First-principles data

| Compound | Symmetry | Theory | Result |
|---|---|---|---|
| ordered Hf0.75Ti0.25 | Imm2 | r2SCAN | formation energy relative to the convex hull 42 meV per atom; cohesive energy (E_coh) 5.91 eV atom⁻¹; DOS at the Fermi level 0.72 per eV per atom; band-structure Sommerfeld coefficient γ_band 1.70 mJ/(mol K²); theoretical density 11.45 g/cm³; formation enthalpy with spin-orbit coupling 0.032 eV atom⁻¹ |
| Sr4Nb5O15 | C2/m | r2SCAN | formation energy relative to the convex hull 1 meV per atom; cohesive energy (E_coh) 6.54 eV atom⁻¹; DOS at the Fermi level 0.21 per eV per atom; band-structure Sommerfeld coefficient γ_band 12.2 mJ/(mol K²); theoretical density 5.45 g/cm³ |
| ScTaFe4 | F-43m | r2SCAN | formation energy relative to the convex hull 10 meV per atom; cohesive energy (E_coh) 5.23 eV atom⁻¹; DOS at the Fermi level 0.59 per eV per atom; band-structure Sommerfeld coefficient γ_band 8.28 mJ/(mol K²); theoretical density 8.93 g/cm³; formation enthalpy with spin-orbit coupling -0.126 eV atom⁻¹ |
| LaSc2Ag | P4/mmm | r2SCAN | formation energy relative to the convex hull 60 meV per atom; cohesive energy (E_coh) 3.80 eV atom⁻¹; DOS at the Fermi level 1.01 per eV per atom; band-structure Sommerfeld coefficient γ_band 9.48 mJ/(mol K²); theoretical density 5.53 g/cm³ |
| ordered LaMg0.5Zn1.5Pt2 | P-4m2 | r2SCAN | formation energy relative to the convex hull 40 meV per atom; cohesive energy (E_coh) 4.57 eV atom⁻¹; DOS at the Fermi level 0.41 per eV per atom; band-structure Sommerfeld coefficient γ_band 4.85 mJ/(mol K²); theoretical density 10.86 g/cm³; formation enthalpy with spin-orbit coupling -0.872 eV atom⁻¹ |
| Ca2TiPt7P3 | I-4m2 | r2SCAN | formation energy relative to the convex hull 0.0 meV per atom; cohesive energy (E_coh) 5.57 eV atom⁻¹; DOS at the Fermi level 0.41 per eV per atom; band-structure Sommerfeld coefficient γ_band 12.7 mJ/(mol K²); theoretical density 12.04 g/cm³; formation enthalpy with spin-orbit coupling -1.026 eV atom⁻¹ |
| Mg3Ag3Ga8 | Immm | r2SCAN | formation energy relative to the convex hull 21 meV per atom; cohesive energy (E_coh) 2.69 eV atom⁻¹; DOS at the Fermi level 0.20 per eV per atom; band-structure Sommerfeld coefficient γ_band 6.7 mJ/(mol K²); theoretical density 6.28 g/cm³ |
| BaZnSi | Pmmm | r2SCAN | formation energy relative to the convex hull 43 meV per atom; cohesive energy (E_coh) 3.15 eV atom⁻¹; DOS at the Fermi level 0.37 per eV per atom; band-structure Sommerfeld coefficient γ_band 2.58 mJ/(mol K²); theoretical density 4.77 g/cm³ |
| CaPt2 | P63/mmc | r2SCAN | formation energy relative to the convex hull 62 meV per atom; cohesive energy (E_coh) 5.44 eV atom⁻¹; DOS at the Fermi level 0.46 per eV per atom; band-structure Sommerfeld coefficient γ_band 3.27 mJ/(mol K²); theoretical density 12.71 g/cm³; formation enthalpy with spin-orbit coupling -0.936 eV atom⁻¹ |
| Y3Au5Al6 | Pmmn | r2SCAN | formation energy relative to the convex hull 7 meV per atom; cohesive energy (E_coh) 4.42 eV atom⁻¹; DOS at the Fermi level 0.38 per eV per atom; band-structure Sommerfeld coefficient γ_band 12.5 mJ/(mol K²); theoretical density 8.82 g/cm³; formation enthalpy with spin-orbit coupling -0.808 eV atom⁻¹ |
| Ta3MnGa2C2 | P3m1 | r2SCAN | formation energy relative to the convex hull 90 meV per atom; cohesive energy (E_coh) 6.45 eV atom⁻¹; DOS at the Fermi level 0.35 per eV per atom; band-structure Sommerfeld coefficient γ_band 6.56 mJ/(mol K²); theoretical density 11.54 g/cm³; formation enthalpy with spin-orbit coupling -0.450 eV atom⁻¹ |
| Tl2CrPaS4 | P2/m | r2SCAN | formation energy relative to the convex hull 65 meV per atom; cohesive energy (E_coh) 4.33 eV atom⁻¹; DOS at the Fermi level 0.27 per eV per atom; band-structure Sommerfeld coefficient γ_band 5.04 mJ/(mol K²); theoretical density 6.95 g/cm³; formation enthalpy with spin-orbit coupling -1.069 eV atom⁻¹ |
| Au4AlGe | C2/c | r2SCAN | formation energy relative to the convex hull 129 meV per atom; cohesive energy (E_coh) 3.57 eV atom⁻¹; DOS at the Fermi level 0.33 per eV per atom; band-structure Sommerfeld coefficient γ_band 4.68 mJ/(mol K²); theoretical density 13.63 g/cm³; formation enthalpy with spin-orbit coupling -0.051 eV atom⁻¹ |
| La3Ni4Zn4 | Immm | r2SCAN | formation energy relative to the convex hull 50 meV per atom; cohesive energy (E_coh) 3.63 eV atom⁻¹; DOS at the Fermi level 0.57 per eV per atom; band-structure Sommerfeld coefficient γ_band 14.6 mJ/(mol K²); theoretical density 7.51 g/cm³ |
| Sc5Pt9Si7 | P-6 | r2SCAN | formation energy relative to the convex hull 0.0 meV per atom; cohesive energy (E_coh) 6.14 eV atom⁻¹; DOS at the Fermi level 0.16 per eV per atom; band-structure Sommerfeld coefficient γ_band 8.0 mJ/(mol K²); theoretical density 10.8 g/cm³; formation enthalpy with spin-orbit coupling -1.169 eV atom⁻¹ |
| Y6Ir5Ga7 | P63/mcm | r2SCAN | formation energy relative to the convex hull 0.0 meV per atom; cohesive energy (E_coh) 5.38 eV atom⁻¹; DOS at the Fermi level 0.49 per eV per atom; band-structure Sommerfeld coefficient γ_band 21.1 mJ/(mol K²); theoretical density 10.09 g/cm³; formation enthalpy with spin-orbit coupling -0.923 eV atom⁻¹ |
| HfPtAuZn | F-43m | r2SCAN | formation energy relative to the convex hull 87 meV per atom; cohesive energy (E_coh) 4.91 eV atom⁻¹; DOS at the Fermi level 0.44 per eV per atom; band-structure Sommerfeld coefficient γ_band 4.12 mJ/(mol K²); theoretical density 15.63 g/cm³; formation enthalpy with spin-orbit coupling -0.677 eV atom⁻¹ |
| Au2BiAs | R-3m | r2SCAN | formation energy relative to the convex hull 105 meV per atom; cohesive energy (E_coh) 2.92 eV atom⁻¹; DOS at the Fermi level 0.41 per eV per atom; band-structure Sommerfeld coefficient γ_band 3.88 mJ/(mol K²); theoretical density 12.65 g/cm³; formation enthalpy with spin-orbit coupling 0.098 eV atom⁻¹ |
| La2Mg4CoPd | Amm2 | r2SCAN | formation energy relative to the convex hull 58 meV per atom; cohesive energy (E_coh) 3.21 eV atom⁻¹; DOS at the Fermi level 0.51 per eV per atom; band-structure Sommerfeld coefficient γ_band 9.60 mJ/(mol K²); theoretical density 4.76 g/cm³ |
| Sr8Fe3N8 | C2/m | r2SCAN | formation energy relative to the convex hull 13 meV per atom; cohesive energy (E_coh) 4.29 eV atom⁻¹; DOS at the Fermi level 0.19 per eV per atom; band-structure Sommerfeld coefficient γ_band 8.7 mJ/(mol K²); theoretical density 4.56 g/cm³ |
| Ca2Zn2Al | Immm | r2SCAN | formation energy relative to the convex hull 0.0 meV per atom; cohesive energy (E_coh) 2.47 eV atom⁻¹; DOS at the Fermi level 0.41 per eV per atom; band-structure Sommerfeld coefficient γ_band 4.85 mJ/(mol K²); theoretical density 3.46 g/cm³ |
| Y5PtCu4 | P4/mmm | r2SCAN | formation energy relative to the convex hull 46 meV per atom; cohesive energy (E_coh) 4.62 eV atom⁻¹; DOS at the Fermi level 0.59 per eV per atom; band-structure Sommerfeld coefficient γ_band 14.0 mJ/(mol K²); theoretical density 7.11 g/cm³; formation enthalpy with spin-orbit coupling -0.428 eV atom⁻¹ |
| Ca3Cu8Zn | R3m | r2SCAN | formation energy relative to the convex hull 69 meV per atom; cohesive energy (E_coh) 3.31 eV atom⁻¹; DOS at the Fermi level 0.45 per eV per atom; band-structure Sommerfeld coefficient γ_band 12.7 mJ/(mol K²); theoretical density 6.07 g/cm³ |
| Zr4MoNi | F-43m | r2SCAN | formation energy relative to the convex hull 0.0 meV per atom; cohesive energy (E_coh) 5.70 eV atom⁻¹; DOS at the Fermi level 0.80 per eV per atom; band-structure Sommerfeld coefficient γ_band 11.28 mJ/(mol K²); theoretical density 7.23 g/cm³ |